Simulation summary

We ran r2SCAN+rVV10 on the monoclinic Ga2O3(100)/trigonal Te(10-10) interface and found that its work of separation per unit area is 0.333 J/m2, its minimum interfacial distance is 3.13 Å and its interface dipole potential is -0.0714 eV. We ran r2SCAN meta-GGA on Bi3(TeO6)(BO3) (space group P63) and found that its compression modulus is 70 GPa. We ran SCAN on InPt2Mg (space group Fm-3m, no. 225) and found that its DOS near EF (about ±0.2 eV) is 0.378 states/eV per atom and its average Fermi velocity is 9.398 10⁵ m/s. We ran r2SCAN+rVV10 with HSE06 band edges on N(Se) in ZnMg4Se5 (space group R3m, no. 160) (site at 0 0 0.75, multiplicity 3, Wyckoff letter a) (remark: further charges may be stable) and found that its (0/−1) defect level above the top of the valence band is 0.75 eV and its (0/−1) defect level below the bottom of the conduction band is 2.30 eV. We ran DFT (PBEsol) on In2NaKIBr3 (space group Pm, no. 6) and found that its hole effective mass mh* harmonically averaged over directions is 0.879 m₀, its G_Hill is 6.74 GPa, its isotropic Young's modulus in the Voigt–Reuss–Hill (VRH) scheme is 17.92 GPa, its largest normal-mode wavenumber at the simulation cell's Brillouin-zone center is 143.4 cm^-1, its ΔH_mix relative to KNaIn2I4 (P2/m) and KNaIn2Br4 (P2/m) is 1.185 meV/atom and its Poisson's ratio (Voigt–Reuss–Hill average) is 0.329. We ran r2SCAN meta-GGA on PtZr2Mg (space group P4mm, no. 99) and found that its compression modulus is 98 GPa. When CuBaSb (space group I4_1md, no. 109) is calculated with r2SCAN+rVV10, the conduction-band effective mass is 0.17 m₀. We ran r2SCAN meta-GGA on Ni2CoP (space group Pnma, no. 62) and found that its volume per atom is 11.0 A^3/atom.